First-principles data

FePd2Pt (space group P4/mmm, No. 123) / HSE12 / calculated bandgap: 0.00 eV